Task: estimate the HSE06 result for Pb4ZnSe5 in R-3m (on the lattice of Pb4CdSe5).
Answer: theoretical Eg^dir 0.727 eV

Q: What does PET-MAD-S 1.6 (machine-learned potential) give for CdTiSeO6 in P-31c (remark: without LO-TO splitting)?
A: The highest-frequency Γ mode without LO–TO splitting is 733 cm⁻¹.

Q: What does r²SCAN give for LiSbO3 in C2/m?
A: The shear elastic modulus is 44 GPa and the Young's modulus of elasticity is 113 GPa.

Task: estimate the HSE06 result for Sr2LaAlO5 in P2_1/c.
Answer: net magnetization 0.00 μB per atom

Task: estimate the r²SCAN result for Rb3AlH6 in Fm-3m.
Answer: energy offset between the first and second valence bands 0.00 eV

Q: What does r²SCAN give for KSr2IrH8 in P-3m1?
A: The K-site Vzz is -0.38 ×10²¹ V/m², the (Vxx − Vyy)/Vzz at the K site is 0.00, the K quadrupolar coupling constant CQ (absolute value) is 0.557 MHz, the highest nuclear quadrupole resonance frequency of potassium is 0.278 MHz, the Sr-site Vzz is -1.15 ×10²¹ V/m² and the (Vxx − Vyy)/Vzz at the Sr site is 0.00.

Q: What does r²SCAN give for K2TlCu3F12 in C2/m?
A: The shortest Cu–F distance is 1.86 angstrom, the shortest Tl–F distance is 2.04 angstrom and the shortest K–F distance is 2.57 angstrom.

Task: estimate the r²SCAN result for melilite-type Y2Be2SiO7.
Answer: Si-site Vzz 0.24 ×10²¹ V/m² and (Vxx − Vyy)/Vzz at the Si site 0.00

Task: estimate the r2SCAN+rVV10 result for CoS6F2 in P-1.
Answer: shear elastic modulus 13.5 GPa, Young's modulus of elasticity 34.1 GPa, Poisson ratio (ν) 0.26, calculated density 2.98 g/cm³, K 20.6 GPa and universal anisotropy factor AU 4.1

Q: What does r²SCAN give for IrPd2Ga8 in C2/m?
A: The Ga 4p electron count per atom (filled states) is 2.0 and the barycentre of the filled part of the Ga 4p band referenced to the Fermi energy is -4.25 eV.

Q: What does r²SCAN give for Cu2AuZnAl in P2_1/m?
A: The plasma energy ħω_p is 6.78 eV, the root-mean-square Fermi velocity is 9.21 ×10⁵ m/s, the ρλ is 10.4 ×10⁻¹⁶ Ω m², the minimum plasma energy ħω_p is 6.67 eV, the highest plasma frequency ωp in any direction is 6.89 eV and the ρλ along the most favorable axis is 9.77 ×10⁻¹⁶ Ω m².

Q: What does r2SCAN+U give for NpZr2F11 in Ibam?
A: The Bader partial charge averaged over Np sites is 2.46 e, the Bader partial charge averaged over Zr sites is 2.92 e and the Bader partial charge averaged over F sites is -0.75 e.

Q: What does r²SCAN give for PbZrGeO5 in C2/c?
A: The Ge-site Vzz is 2.17 ×10²¹ V/m², the (Vxx − Vyy)/Vzz at the Ge site is 0.05, the Ge quadrupolar coupling constant CQ (absolute value) is 10.3 MHz and the highest nuclear quadrupole resonance frequency of germanium is 1.71 MHz.

Q: What does r²SCAN give for Mg3Rh5Si6 in Pmmn?
A: The spectral width of the hyperbolic regime is 0.00 eV and the mean imaginary part of the interband dielectric function from 800 to 2500 nm is 40.

Task: estimate the HSE12s result for Na2N2Cl in C2/m.
Answer: mean atomic volume 17.1 Å3/atom

Q: What does HSE12 give for the (001) facet of VOF in P4_12_12 (6.1 Å thick layer) (remark: doubtful: this k-mesh is coarse for a metal)?
A: The conduction band minimum below the vacuum level is 2.88 eV.